DFT results

dichromium carbide (Cr2C) (P3̄1m) / r2SCAN / energy above hull 21 meV/atom / cohesive energy 4.84 eV/atom / states at Fermi level 0.27 per eV per atom / unenhanced Sommerfeld coefficient 1.89 mJ/(mol K²) / density 6.15 g/cm³
SnCoSc (P6̄2m) / r2SCAN / energy above hull 41 meV/atom / cohesive energy 4.44 eV/atom / states at Fermi level 0.40 per eV per atom / unenhanced Sommerfeld coefficient 2.85 mJ/(mol K²) / density 7.04 g/cm³ / formation energy with spin-orbit coupling -0.434 eV/atom
MgRh2Ga2 (P4/mbm) / r2SCAN / energy above hull 43 meV/atom / cohesive energy 4.31 eV/atom / states at Fermi level 0.26 per eV per atom / unenhanced Sommerfeld coefficient 3.05 mJ/(mol K²) / density 8.18 g/cm³
SnPt₂Ti₂Si (P4̄m2) / PET-OMAD-S (machine-learned potential) / mean linear thermal expansion coefficient at 300 K 7.243 10⁻⁶/K / mean Grüneisen parameter at 300 K 1.609 / heat capacity at constant pressure at 300 K 138.78 J/(mol K) / entropy at 298.15 K 180.30 J/(mol K)
Au₂Cu₃La₂ (C2/m) / r2SCAN / energy above hull 64 meV/atom / cohesive energy 4.23 eV/atom / states at Fermi level 0.51 per eV per atom / unenhanced Sommerfeld coefficient 8.47 mJ/(mol K²) / density 9.61 g/cm³ / formation energy with spin-orbit coupling -0.473 eV/atom
Ni₄Ti₂ZrAs₄ (Pm) / r2SCAN / energy above hull 14 meV/atom / cohesive energy 4.90 eV/atom / states at Fermi level 0.21 per eV per atom / unenhanced Sommerfeld coefficient 5.6 mJ/(mol K²) / density 7.25 g/cm³
ZnCu₆RhSr₂ (C2/m) / r2SCAN / energy above hull 68 meV/atom / cohesive energy 3.48 eV/atom / states at Fermi level 0.37 per eV per atom / unenhanced Sommerfeld coefficient 8.7 mJ/(mol K²) / density 6.49 g/cm³
Sc3MgPt2 (P4/mmm) / r2SCAN / energy above hull 90 meV/atom / cohesive energy 5.10 eV/atom / states at Fermi level 0.56 per eV per atom / unenhanced Sommerfeld coefficient 7.98 mJ/(mol K²) / density 7.90 g/cm³ / formation energy with spin-orbit coupling -0.896 eV/atom
Sn₂Zr₆C (Fm3̄m) / r2SCAN / energy above hull 95 meV/atom / cohesive energy 5.90 eV/atom / states at Fermi level 0.35 per eV per atom / unenhanced Sommerfeld coefficient 7.29 mJ/(mol K²) / density 7.17 g/cm³ / formation energy with spin-orbit coupling -0.533 eV/atom
Ta4Nb2C3 (P3m1) / PBEsol+DMFT / electronic heat capacity coefficient γ 4.905 mJ/(mol K²)
Zr5Zn3 (P4/mmm) / r2SCAN / energy above hull 13 meV/atom / cohesive energy 4.34 eV/atom / states at Fermi level 0.78 per eV per atom / unenhanced Sommerfeld coefficient 14.72 mJ/(mol K²) / density 6.81 g/cm³
PdGe₂ (Fm3̄m) / r2SCAN / isochoric heat capacity (50 K) 29.7 J/(mol K) / isochoric heat capacity (100 K) 55.5 J/(mol K) / isochoric heat capacity (200 K) 69.0 J/(mol K) / isochoric heat capacity (298 K) 72.0 J/(mol K) / isochoric heat capacity (600 K) 74.1 J/(mol K) / isochoric heat capacity (1000 K) 74.7 J/(mol K)
PuRuB4 (Cmmm) / r2SCAN / energy above hull 0.0 meV/atom / cohesive energy 6.33 eV/atom / states at Fermi level 0.34 per eV per atom / unenhanced Sommerfeld coefficient 4.80 mJ/(mol K²) / density 10.48 g/cm³ / formation energy with spin-orbit coupling -0.627 eV/atom
Mn₄CrTa₅ (P4/mmm) / r2SCAN / energy above hull 17 meV/atom / cohesive energy 5.71 eV/atom / states at Fermi level 0.32 per eV per atom / unenhanced Sommerfeld coefficient 7.6 mJ/(mol K²) / density 13.7 g/cm³ / formation energy with spin-orbit coupling -0.104 eV/atom
Ru₇W (P6̄m2) / r2SCAN / isochoric heat capacity (50 K) 32.8 J/(mol K) / isochoric heat capacity (100 K) 112.0 J/(mol K) / isochoric heat capacity (200 K) 170.4 J/(mol K) / isochoric heat capacity (298 K) 185.6 J/(mol K) / isochoric heat capacity (600 K) 196.0 J/(mol K) / isochoric heat capacity (1000 K) 198.4 J/(mol K)
PtIrNb₂Ca (Fmm2) / PBEsol+DMFT / electronic heat capacity coefficient γ 7.515 mJ/(mol K²)
protactinium diphosphide (PaP2) (P4/nmm) / r2SCAN / energy above hull 6 meV/atom / cohesive energy 5.55 eV/atom / states at Fermi level 0.55 per eV per atom / unenhanced Sommerfeld coefficient 3.87 mJ/(mol K²) / density 8.29 g/cm³ / formation energy with spin-orbit coupling -1.185 eV/atom
Pt₃CdO₆ (Cmmm) / r2SCAN / lowest optical phonon at the zone centre (negative if imaginary) 105.8 cm⁻¹ / mean linear thermal expansion coefficient at 300 K 4.918 10⁻⁶/K / mean Grüneisen parameter at 300 K 1.247 / heat capacity at constant pressure at 300 K 184.9 J/(mol K) / entropy at 298.15 K 186.9 J/(mol K)
Zr5SnSi2 (I4/mcm) / r2SCAN / energy above hull 13 meV/atom / cohesive energy 5.93 eV/atom / states at Fermi level 0.80 per eV per atom / unenhanced Sommerfeld coefficient 15.04 mJ/(mol K²) / density 6.44 g/cm³ / formation energy with spin-orbit coupling -0.797 eV/atom
Ga₂Pd₂YLa (P3̄m1) / r2SCAN / energy above hull 32 meV/atom / cohesive energy 4.54 eV/atom / states at Fermi level 0.82 per eV per atom / unenhanced Sommerfeld coefficient 11.64 mJ/(mol K²) / density 7.52 g/cm³
ZnPdSrBa (R3m) / r²SCAN+rVV10 / energy above hull 0.0 meV/atom / cohesive energy 3.01 eV/atom / states at Fermi level 0.52 per eV per atom / unenhanced Sommerfeld coefficient 4.88 mJ/(mol K²) / density 4.72 g/cm³
Bi₂ZnMg₂ (Ibam) / r²SCAN+rVV10 / isochoric heat capacity (50 K) 59.5 J/(mol K) / isochoric heat capacity (100 K) 96.5 J/(mol K) / isochoric heat capacity (200 K) 116.0 J/(mol K) / isochoric heat capacity (298 K) 120.5 J/(mol K) / isochoric heat capacity (600 K) 123.5 J/(mol K) / isochoric heat capacity (1000 K) 124.5 J/(mol K)
Rh₅Ta₄Mg (P4/mmm) / r2SCAN / energy above hull 52 meV/atom / cohesive energy 6.59 eV/atom / states at Fermi level 0.78 per eV per atom / unenhanced Sommerfeld coefficient 18.4 mJ/(mol K²) / density 13.52 g/cm³ / formation energy with spin-orbit coupling -0.516 eV/atom
TiSnS4 (P2/m) / r²SCAN+rVV10 / energy above hull 73 meV/atom / cohesive energy 4.39 eV/atom / states at Fermi level 0.06 per eV per atom / unenhanced Sommerfeld coefficient 0.84 mJ/(mol K²) / density 3.81 g/cm³ / formation energy with spin-orbit coupling -0.943 eV/atom
Sc3AlB (Pm-3m) / r²SCAN, harmonic, at constant volume / harmonic heat capacity at 298 K by r2SCAN 109.5 J/(mol K)
L12 SnPd₃, -1.5% (111) biaxial strain / PBEsol+DMFT / electronic heat capacity coefficient γ 1.484 mJ/(mol K²)
Nb₂TaTi (P4/mmm) / r2SCAN / energy above hull 55 meV/atom / cohesive energy 6.32 eV/atom / states at Fermi level 1.41 per eV per atom / unenhanced Sommerfeld coefficient 13.24 mJ/(mol K²) / density 9.60 g/cm³ / formation energy with spin-orbit coupling 0.050 eV/atom
cubic Laves phase Cr₂Ti, -1.2% axial strain in the [111] direction / PBEsol+DMFT / electronic heat capacity coefficient γ 4.455 mJ/(mol K²)
Au₁₂Ag₅Ba₂ (R3̄m) / r2SCAN / energy above hull 22 meV/atom / cohesive energy 3.44 eV/atom / states at Fermi level 0.22 per eV per atom / unenhanced Sommerfeld coefficient 9.9 mJ/(mol K²) / density 13.61 g/cm³ / formation energy with spin-orbit coupling -0.303 eV/atom
Al₂NiIr₂Zr₃Mg (Amm2) / PBEsol+DMFT / electronic heat capacity coefficient γ 14.265 mJ/(mol K²)
NbAl2C2 (R-3m) / PBEsol+DMFT / electronic heat capacity coefficient γ 3.185 mJ/(mol K²)
Sr3Cu2Ga4 (C2/m) / r2SCAN / energy above hull 54 meV/atom / cohesive energy 3.11 eV/atom / states at Fermi level 0.47 per eV per atom / unenhanced Sommerfeld coefficient 9.90 mJ/(mol K²) / density 5.19 g/cm³